First-principles data

[r²SCAN] amorphous W76Al24 (remark: a learned potential made the glass; some cells are partly ordered; not converged): S(300 K) = -0.9 μV/K
[r²SCAN] a-Ti0.58Ca0.24La0.12W0.06 (remark: a learned potential made the glass; the alloy has partly unmixed; not converged): S(300 K) = 0.4 μV/K
[r²SCAN] a-Ta0.62Nb0.23B0.08Pd0.07 (remark: a learned potential made the glass; not converged): S(300 K) = 1.8 μV/K
[r²SCAN] a-Zr0.77P0.23 (remark: a learned potential made the glass; not converged): S(300 K) = 1.0 μV/K